Calculated properties

Calculations on holes in BiSe2 (C2/m) with r²SCAN + SOC (remark: The undoped crystal's own electrons and holes change the coefficient by 10 μV/K or more up to 10¹⁸ per cm³ at 600 K and up to 10¹⁹ at 900 K, and the second set's often at heavier doping and lower temperature too. Those values hang on the gap, and on giving electrons and holes the same relaxation time. r2SCAN usually makes a gap too narrow. HSE06 gives these bands a gap of 0.99 eV) yield a Seebeck coefficient α for a doping density of 1e+18/cm³ at 600 K of 668 μV/K, a Seebeck coefficient α for a doping density of 1e+19/cm³ at 600 K of 483 μV/K, a Seebeck coefficient α for a doping density of 1e+20/cm³ at 600 K of 299 μV/K and a Seebeck coefficient α for a doping density of 1e+21/cm³ at 600 K of 143 μV/K.
Calculations on electron carriers in NbNdBa2O6 (Fm-3m) with r²SCAN + SOC yield a Seebeck coefficient α for a doping density of 1e+18/cm³ at 600 K of -730 μV/K, a Seebeck coefficient α for a doping density of 1e+19/cm³ at 600 K of -532 μV/K, a Seebeck coefficient α for a doping density of 1e+20/cm³ at 600 K of -334 μV/K and a Seebeck coefficient α for a doping density of 1e+21/cm³ at 600 K of -139 μV/K.